First-principles data

| compound | space group | functional | shear modulus of elasticity [GPa] | Young modulus [GPa] | Poisson ratio | density [g/cm3] | bulk modulus of elasticity [GPa] | Ranganathan–Ostoja-Starzewski anisotropy index |
|---|---|---|---|---|---|---|---|---|
| ordered Y2CTe0.5S0.5 | P-6m2, #187 | r2SCAN | 66.2 | 163 | 0.23 | 5.39 | 99.8 | 0.02 |
| BaPt2Ge2 | C2/m, #12 | r2SCAN | 26.2 | 69.1 | 0.32 | 9.64 | 58.0 | 3.4 |
| ordered Hf0.8Zr0.2 | R-3m, #166 | r2SCAN | 44.8 | 117 | 0.31 | 11.8 | 101 | 1.1 |
| CaZrPt2As2 | P63/mmc, #194 | r2SCAN | 35.3 | 95.4 | 0.35 | 9.40 | 98.0 | 1.2 |